| Compound | Space group | Case | Method | Remark | Electron effective mass m* [m_e] |
|---|---|---|---|---|---|
| Zn2Al3InSi2N8 | C2 | - | DFT-PBEsol | doubtful: it relaxed to a cell whose proportions differ from the given one's by over 8% | 0.28 |
| rhombohedral Sc<sub>2</sub>CdO<sub>4</sub> | No. 160 | - | DFT (r2SCAN) | - | 0.50 |
| orthorhombic C<sub>2</sub>N<sub>2</sub>S<sub>3</sub> | No. 62 | - | rev-vdW-DF2 | - | 0.90 |
| hexagonal AsCl<sub>5</sub> | No. 194 | fixed SbCl<sub>5</sub> cell | HSE06+D3 | - | 0.71 |
| monoclinic CaZrAs<sub>2</sub>O<sub>8</sub> | No. 12 | - | DFT-PBEsol | - | 0.80 |
| Be2(AsO4)(OH)·2H2O | P21/c | - | r2SCAN+rVV10 | - | 0.58 |
| monoclinic Bi<sub>2</sub>OF<sub>4</sub> | No. 15 | - | DFT (r2SCAN) | - | 1.20 |
| trigonal BaGeTeO<sub>6</sub> | No. 163 | - | DFT (r2SCAN) | - | 0.51 |
| rhombohedral MoSiP<sub>3</sub>O<sub>11</sub> | No. 167 | - | r2SCAN+U | - | 18.00 |
| monoclinic Cs<sub>3</sub>Zr<sub>2</sub>P<sub>5</sub>S<sub>18</sub> | No. 9 | - | r2SCAN+rVV10 | - | 2.50 |
| triclinic C<sub>10</sub>H<sub>14</sub>MnO<sub>9</sub> | No. 2 | - | r2SCAN+rVV10 | - | 7.60 |
| triclinic MgSc<sub>2</sub>Se<sub>2</sub>Te<sub>2</sub> | No. 1 | - | DFT (r2SCAN) | - | 1.39 |
| monoclinic In<sub>3</sub>Al<sub>2</sub>PSb<sub>4</sub> | No. 5 | -3% (001) biaxial strain | DFT (r2SCAN) | doubtful: two programs disagree under PBEsol | 0.16 |
| Mg2BeCd2HgTe6 | Pm | - | DFT-PBEsol | - | 0.11 |
| trigonal Rb<sub>3</sub>Mg<sub>2</sub>PuCl<sub>9</sub> | No. 164 | - | r2SCAN+rVV10 | - | 0.38 |
| rhombohedral MgLa<sub>2</sub>SiO<sub>6</sub> | No. 148 | - | DFT (r2SCAN) | - | 0.86 |
| TaO2 | P21/c | - | DFT (r2SCAN) | - | 0.53 |
| La2TaNbN4O2 | Pm | - | LAK | - | 0.92 |
| Mg3CdO2S2 | C2 | - | r2SCAN-L | - | 0.27 |
| Fr2Mg3H8 | C2/m | - | DFT (r2SCAN) | - | 0.46 |
| monoclinic Er<sub>2</sub>OS<sub>2</sub> | No. 14 | - | DFT (r2SCAN) | - | 2.40 |
| rhombohedral CaCdO<sub>2</sub> | No. 166 | - | DFT (LDA) | - | 0.30 |
| rhombohedral SnGeO<sub>3</sub> | No. 148 | - | r2SCAN+rVV10 | - | 0.96 |
| Cd2SnZn2Te5 | Imm2 | - | DFT (LDA) | - | 0.22 |
| monoclinic Cd<sub>2</sub>HgZnTe<sub>4</sub> | No. 8 | - | DFT (r2SCAN) | - | 0.07 |
| C24H26N2O18 | P-1 | - | r2SCAN+rVV10 | - | 6.60 |
| Rb2LaBiSe4 | P2/m | - | vdW-DF3-opt1 | doubtful | 0.33 |
| monoclinic ZnV<sub>2</sub>Cl<sub>6</sub> | No. 12 | - | r2SCAN+U+rVV10 | - | 0.66 |
| ZrS3 | P21/m | -1.5% uniaxial strain along [001] | SCAN+rVV10 | - | 0.76 |
| tetragonal Al<sub>4</sub>P<sub>2</sub>AsSb | No. 111 | - | DFT-PBEsol | - | 0.20 |
| YCuS2 | Pnma | - | DFT (r2SCAN) | - | 0.93 |
| C₉H₇AgN₂ | P2₁ | - | r2SCAN+rVV10 | - | 2.60 |